First-principles data

According to PBEsol, wurtzite CdSe (-1% biaxial strain in the (10-10) plane) (remark: without LO-TO splitting) has a highest phonon wavenumber at q = 0 (without LO–TO splitting) of 188 cm⁻¹. At the r2SCAN level, a single ruthenium impurity atom in SrCuSn₂ (space group Cmcm) (remark: it replaces Cu; with a chemical potential of -0.06 eV for the replaced atom) shows a ΔH_sol (elemental solute reference) of 0.19 eV. According to PET-OMat-S (machine-learned potential), TaAgPtNi (space group I-4m2) has a softest optical mode frequency at q = 0 (negative if unstable) of 97.03 cm⁻¹. At the r2SCAN level, La₂Ir₄Ge₃As (space group P-4m2) shows a G of 66.3 GPa, an E-modulus of 175 GPa, a Poisson's ratio of 0.32, a ρ_calc of 11.9 g/cm^3, an incompressibility K of 163 GPa and an elastic anisotropy index Aᵁ of 0.03. At the r2SCAN+U level, Co₂O(CO₃)₂ (space group C2) shows a mh* (∥ a) of 4.1 m0 and a hole effective mass along [010] of 9.2 m0. At the r2SCAN+rVV10 level, Ba₄PdTeI₂ (space group P2/m) shows a Te 5p PDOS per atom integrated over occupied states of 5.4, a DOS-weighted average of E − EF over occupied Te 5p states of -3.48 eV, an I 5p PDOS per atom integrated over occupied states of 5.7 and a DOS-weighted average of E − EF over occupied I 5p states of -5.23 eV. According to r2SCAN, MgCdSTe (space group P3m1) has a softest optical mode frequency at q = 0 (negative if unstable) of 41.89 cm⁻¹. At the r2SCAN+rVV10 level, hexagonal InN (11-20) on top of tetragonal BaTiO₃ (110) shows a work of separation W_sep of 1.35 J m⁻², a d_min (film–substrate) of 2.05 angstrom and an interfacial dipole of 0.576 eV. According to r2SCAN, Na₂BrF₈ (space group C2/m) has an average Bader volume per Na atom of 8.4 Å3, an average Bader volume per Br atom of 9.0 Å3 and an average Bader volume per F atom of 15.9 Å3. At the r2SCAN+rVV10 level, SrPbHf₂O₆ (space group Imm2) shows a ΔHf of -3.26 eV atom⁻¹. At the HSE06 level, Cs₂MgBr₃Cl (space group Immm) shows a ρ_calc of 3.738 g/cm^3, an average nearest-neighbour interatomic distance of 2.923 angstrom, a cell parameter a of 5.154 angstrom, a cell length b of 5.449 angstrom, a lattice constant c of 17.88 angstrom and a nearest-neighbor distance averaged over Cl atoms of 2.577 angstrom. At the optB88-vdW level, In₂BC₂ (space group I4/mmm) shows a calculated bandgap of 0.00 eV. According to r2SCAN+rVV10, C₁₁H₉ClN₄O₄ (space group P-1) has a closest C–Cl contact distance of 1.73 angstrom. At the r2SCAN level, LiMoO₂(PO₄) (space group P2₁/c) shows an energy above the hull (EAH) of 0.0 meV per atom, a crystal binding energy relative to isolated atoms of 5.37 eV atom⁻¹ and a ρ_calc of 3.40 g/cm^3. According to r2SCAN, SrCuZnGe₂ (space group I-4m2) has an interband contribution to ε2 at 3 eV of 17 and an interband contribution to ε2 at 5 eV of 8.4. According to r2SCAN, Ag₄In₃Sn₂ (space group C2/m) has a bare Drude plasma energy of 6.34 eV, a smallest eigenvalue of the unscreened plasma frequency tensor of 5.63 eV, a lowest plasmon excitation energy of 10.64 eV, a plasmonic figure of merit −ε′/ε″ at 633 nm of 1.1, a solar energy absorption of an opaque layer of 21 % and a visible light transmittance of a 10 nm film of 20 %. At the r2SCAN+rVV10 level, Tl2UOF5 (space group I4mm) shows an energy above the hull (EAH) of 103 meV per atom, a crystal binding energy relative to isolated atoms of 4.88 eV atom⁻¹, a ρ_calc of 7.53 g/cm^3 and a formation energy per atom including spin-orbit coupling of -2.847 eV atom⁻¹. At the G0W0@r2SCAN level, Cs₂SnI₆ (space group Fm-3m) (on the r2SCAN+rVV10 structure) shows a calculated min. direct gap of 1.55 eV. According to r2SCAN+rVV10 shifted to the HSE06 gap, CrPSe3S (space group C2/m) has a refractive index in the long-wavelength limit of 2.84, an ion-clamped dielectric constant of 8.09, a real refractive index (589 nm) of 3.38, an optical anisotropy Δn in the long-wavelength limit of 0.486, a Δn(589 nm) of 0.906 and a direct-transition absorption onset at α = 1 × 10⁴ cm⁻¹ of 1.80 eV. According to rVV10, an ultrathin sheet of ZrTi₂Se₆ (space group C2/m) (1 layer) has an electronic density of states near the Fermi level (within about 0.2 eV) of 0.274 states/eV per atom. According to r2SCAN+SOC, Pb2AuI7 (space group P-1) has a calculated lowest direct band-gap energy E_dir of 1.146 eV. At the r2SCAN+rVV10 level, CsYAuTe3 (space group Cmcm) shows a mean atomic volume of 34.7 Å³/atom. At the optB86b-vdW level, stannite-type Cu₂CoSnS₄ shows a local spin moment on Co of 1.88 Bohr magnetons. According to PBEsol, Hf₂ZrGeN₄O₂ (space group P4mm) (1 + 1 superlattice) has an electronic density of states near the Fermi level (within about 0.4 eV) of 0.059 states/eV per atom. At the r2SCAN+rVV10 with HSE06 band edges level, the tetragonal TiH₂ (101)/tetragonal Sr₃Ti₂O₇ (001) contact (remark: this method failed a lab check: a barrier's change between two metals on one substrate) shows a Schottky barrier Φn of 0.05 eV and a Schottky barrier Φp of 3.40 eV. According to r2SCAN, hydrogen replacing nitrogen in a-AlN (mean over sites, Fermi level at the valence band's top, against H2 molecules and N2 molecules) (remark: the same calculation in HSE06 failed its lab check in oxides; a learned potential made the glass) has a formation energy in charge state +2 of 1.33 eV, a formation energy in charge state +1 of 2.74 eV and a formation energy in charge state 0 of 3.89 eV. At the r2SCAN + SOC level, holes in TmPdAs (space group Pnma) (remark: The undoped crystal's own electrons and holes change the coefficient by 10 μV/K or more up to 10¹⁹ per cm³ at 300 K, up to 10²⁰ at 600 K and up to 10²⁰ at 900 K, and the second set's often at heavier doping and lower temperature too. Those values, of which some even have their sign reversed, hang on the gap, and on giving electrons and holes the same relaxation time. r2SCAN usually makes a gap too narrow. In the DFT code and without spin-orbit coupling, HSE06 gives these bands no gap) shows a thermoelectric power at 900 K and a carrier density of 1e+18 cm⁻³ of -15 μV K⁻¹, a thermoelectric power at 900 K and a carrier density of 1e+19 cm⁻³ of -8 μV K⁻¹ and a thermoelectric power at 900 K and a carrier density of 1e+20 cm⁻³ of 47 μV K⁻¹. At the r2SCAN+D3(BJ) level, InSbS4 (space group P2/m) shows a cell parameter a of 5.893 angstrom, a cell length b of 3.663 angstrom, a lattice constant c of 6.377 angstrom, a ρ_calc of 4.401 g/cm^3, an average nearest-neighbour interatomic distance of 2.536 angstrom and a mean interatomic distance between indium and its 6 nearest neighbouring atoms of 2.617 angstrom. At the r2SCAN+U level, CaNiTi2O6 (space group C2/c) shows a calculated min. direct gap of 3.29 eV. According to r2SCAN, MoIrZn (space group P4mm) has a plasma frequency of 5.26 eV, an RMS Fermi velocity of 6.24 ×10⁵ m/s, a bulk resistivity × electron mean free path of 12.2 ×10⁻¹⁶ Ω m², a smallest principal plasma frequency of 3.42 eV, a largest principal value of ωp of 5.97 eV and a product of bulk resistivity and mean free path (ρ0λ) along the optimal axis of 9.33 ×10⁻¹⁶ Ω m². According to r2SCAN+rVV10, amorphous germanium-arsenic-tellurium (8 at.% Ge, 39 at.% As and 53 at.% Te) (remark: a learned potential made the glass) has a dielectric constant (electronic part) of 17.9 and a static dielectric constant of 35.6. According to HSE06, LaRh₄Cu (space group P-6m2) has a calculated bandgap of 0.00 eV.